When Ge2 La1 Pt2 Sc1 [P-3m1] is calculated with r²SCAN, the formation energy is -1.20 eV per atom.